Simulation summary

formula & system & functional & remark & (-/0) CTL above the VBM [eV] & (-/0) CTL below the CBM [eV] \\
\hline
wurtz-stannite copper zinc silicon sulfide & N-for-S substitution, position 2a, x/a = 0, y/b = 0.68, z/c = 0.34 & HSE06 & further charges may be stable & 0.60 & 2.07 \\